Simulation summary

AuScTe₂ [P2₁/c]
functional: r²SCAN+rVV10 shifted to the HSE06 gap
calculated offset of the absorption onset above the band gap: 0.15 eV
photon energy hν at the 10 per micron onset of direct absorption: 1.85 eV
589 nm absorption coefficient due to k-conserving transitions: 29 per μm
η_max of an ideal 0.5 μm thick solar cell (direct transitions only): 29.1 %

Tl3Y2NpS6 [C2/m]
functional: r²SCAN+rVV10 shifted to the HSE06 gap
calculated offset of the absorption onset above the band gap: 0.09 eV
photon energy hν at the 10 per micron onset of direct absorption: 2.58 eV
589 nm absorption coefficient due to k-conserving transitions: 0.00 per μm
η_max of an ideal 0.5 μm thick solar cell (direct transitions only): 13.6 %

Tl4Nd3TmS8 [R-3m]
functional: r²SCAN+rVV10 shifted to the HSE06 gap
remark: 4f levels left out
calculated offset of the absorption onset above the band gap: 0.93 eV
photon energy hν at the 10 per micron onset of direct absorption: 3.76 eV
589 nm absorption coefficient due to k-conserving transitions: 0.014 per μm
η_max of an ideal 0.5 μm thick solar cell (direct transitions only): 4.2 %

Cs₃Ga₄Al₅ [I4̄m2]
functional: r²SCAN shifted to the HSE06 gap
calculated offset of the absorption onset above the band gap: 0.36 eV
photon energy hν at the 10 per micron onset of direct absorption: 1.23 eV
589 nm absorption coefficient due to k-conserving transitions: 57 per μm
η_max of an ideal 0.5 μm thick solar cell (direct transitions only): 4.7 %

Mg₂GeTe₄ [Pnma]
functional: r²SCAN+rVV10 shifted to the HSE06 gap
calculated offset of the absorption onset above the band gap: 0.61 eV
photon energy hν at the 10 per micron onset of direct absorption: 2.25 eV
589 nm absorption coefficient due to k-conserving transitions: 7.9 per μm
η_max of an ideal 0.5 μm thick solar cell (direct transitions only): 17.6 %

Na2SrHfS4 [P2/m]
functional: r²SCAN shifted to the HSE06 gap
calculated offset of the absorption onset above the band gap: 0.26 eV
photon energy hν at the 10 per micron onset of direct absorption: 3.70 eV
589 nm absorption coefficient due to k-conserving transitions: 0.00 per μm
η_max of an ideal 0.5 μm thick solar cell (direct transitions only): 10.5 %

Cu₂In₂O₅ [Pna2₁]
functional: r²SCAN shifted to the HSE06 gap
calculated offset of the absorption onset above the band gap: 0.41 eV
photon energy hν at the 10 per micron onset of direct absorption: 3.21 eV
589 nm absorption coefficient due to k-conserving transitions: 0.00 per μm
η_max of an ideal 0.5 μm thick solar cell (direct transitions only): 5.3 %

CrVW₂O₈ [Cmmm]
functional: r²SCAN+U shifted to the HSE06 gap
calculated offset of the absorption onset above the band gap: 1.15 eV
photon energy hν at the 10 per micron onset of direct absorption: 2.40 eV
589 nm absorption coefficient due to k-conserving transitions: 2.4 per μm
η_max of an ideal 0.5 μm thick solar cell (direct transitions only): 11.5 %

RbCaVS₄ [P2₁/m]
functional: r²SCAN+rVV10 shifted to the HSE06 gap
calculated offset of the absorption onset above the band gap: 0.36 eV
photon energy hν at the 10 per micron onset of direct absorption: 2.77 eV
589 nm absorption coefficient due to k-conserving transitions: 0.00 per μm
η_max of an ideal 0.5 μm thick solar cell (direct transitions only): 8.0 %

CsAgZrSeS₂ [P2₁/m]
functional: r²SCAN+rVV10 shifted to the HSE06 gap
calculated offset of the absorption onset above the band gap: 0.92 eV
photon energy hν at the 10 per micron onset of direct absorption: 2.72 eV
589 nm absorption coefficient due to k-conserving transitions: 1.4 per μm
η_max of an ideal 0.5 μm thick solar cell (direct transitions only): 15.8 %

LiCu₅Br₆ [P3m1]
functional: r²SCAN+rVV10 shifted to the HSE06 gap
calculated offset of the absorption onset above the band gap: 0.23 eV
photon energy hν at the 10 per micron onset of direct absorption: 4.74 eV
589 nm absorption coefficient due to k-conserving transitions: 0.00 per μm
η_max of an ideal 0.5 μm thick solar cell (direct transitions only): 5.4 %

LaZnPO [P4/nmm]
functional: r²SCAN shifted to the HSE06 gap
calculated offset of the absorption onset above the band gap: 1.22 eV
photon energy hν at the 10 per micron onset of direct absorption: 3.32 eV
589 nm absorption coefficient due to k-conserving transitions: 0.077 per μm
η_max of an ideal 0.5 μm thick solar cell (direct transitions only): 6.1 %

GdYO₂Te [I4mm]
functional: r²SCAN shifted to the HSE06 gap
calculated offset of the absorption onset above the band gap: 1.02 eV
photon energy hν at the 10 per micron onset of direct absorption: 2.96 eV
589 nm absorption coefficient due to k-conserving transitions: 0.00 per μm
η_max of an ideal 0.5 μm thick solar cell (direct transitions only): 8.3 %

KLiPu2S4 [Cmcm]
functional: r²SCAN shifted to the HSE06 gap
calculated offset of the absorption onset above the band gap: 0.54 eV
photon energy hν at the 10 per micron onset of direct absorption: 1.88 eV
589 nm absorption coefficient due to k-conserving transitions: 12 per μm
η_max of an ideal 0.5 μm thick solar cell (direct transitions only): 18.3 %

NaLiWF6 [C2/c]
functional: r²SCAN+U shifted to the HSE06 gap
calculated offset of the absorption onset above the band gap: 3.69 eV
photon energy hν at the 10 per micron onset of direct absorption: 6.46 eV
589 nm absorption coefficient due to k-conserving transitions: 0.00 per μm
η_max of an ideal 0.5 μm thick solar cell (direct transitions only): 0.9 %

C₈H₆Br₂Cl₂CuN₄ [P2₁/c]
functional: r²SCAN+rVV10 shifted to the HSE06 gap
calculated offset of the absorption onset above the band gap: 0.09 eV
photon energy hν at the 10 per micron onset of direct absorption: 4.18 eV
589 nm absorption coefficient due to k-conserving transitions: 0.00 per μm
η_max of an ideal 0.5 μm thick solar cell (direct transitions only): 6.6 %

CsHgGa₂Br₈ [R3̄]
functional: r²SCAN+rVV10 shifted to the HSE06 gap
calculated offset of the absorption onset above the band gap: 0.13 eV
589 nm absorption coefficient due to k-conserving transitions: 0.00 per μm
η_max of an ideal 0.5 μm thick solar cell (direct transitions only): 3.6 %

Ba₂Be₂UO₆ [R3̄m]
functional: r²SCAN+U shifted to the HSE06 gap
calculated offset of the absorption onset above the band gap: 0.27 eV
photon energy hν at the 10 per micron onset of direct absorption: 6.30 eV
589 nm absorption coefficient due to k-conserving transitions: 0.00 per μm
η_max of an ideal 0.5 μm thick solar cell (direct transitions only): 4.1 %

Nb₄Pt₅Ge₅ [I4̄]
functional: r²SCAN shifted to the HSE06 gap
calculated offset of the absorption onset above the band gap: 0.32 eV
photon energy hν at the 10 per micron onset of direct absorption: 1.91 eV
589 nm absorption coefficient due to k-conserving transitions: 19 per μm
η_max of an ideal 0.5 μm thick solar cell (direct transitions only): 22.3 %

Rb₈As₂Se [Immm]
functional: r²SCAN+rVV10 shifted to the HSE06 gap
calculated offset of the absorption onset above the band gap: 0.31 eV
photon energy hν at the 10 per micron onset of direct absorption: 2.14 eV
589 nm absorption coefficient due to k-conserving transitions: 8.9 per μm
η_max of an ideal 0.5 μm thick solar cell (direct transitions only): 21.5 %

C₈H₂₀Br₄N₂Pb [P2₁/c]
functional: r²SCAN shifted to the HSE06 gap+SOC
calculated offset of the absorption onset above the band gap: 0.00 eV
photon energy hν at the 10 per micron onset of direct absorption: 3.51 eV
589 nm absorption coefficient due to k-conserving transitions: 0.00 per μm
η_max of an ideal 0.5 μm thick solar cell (direct transitions only): 11.1 %

Sr₆BiSb₂P [P2₁/c]
functional: r²SCAN+rVV10 shifted to the HSE06 gap
calculated offset of the absorption onset above the band gap: 0.20 eV
photon energy hν at the 10 per micron onset of direct absorption: 1.91 eV
589 nm absorption coefficient due to k-conserving transitions: 16 per μm
η_max of an ideal 0.5 μm thick solar cell (direct transitions only): 27.5 %

CsAgMnSe₂ [I4̄m2]
functional: r²SCAN+rVV10 shifted to the HSE06 gap
calculated offset of the absorption onset above the band gap: 0.05 eV
photon energy hν at the 10 per micron onset of direct absorption: 3.17 eV
589 nm absorption coefficient due to k-conserving transitions: 0.00 per μm
η_max of an ideal 0.5 μm thick solar cell (direct transitions only): 11.4 %

Sr₂WMoO₆ [P2₁/c]
functional: r²SCAN+U shifted to the HSE06 gap
calculated offset of the absorption onset above the band gap: 0.86 eV
photon energy hν at the 10 per micron onset of direct absorption: 2.42 eV
589 nm absorption coefficient due to k-conserving transitions: 1.1 per μm
η_max of an ideal 0.5 μm thick solar cell (direct transitions only): 14.0 %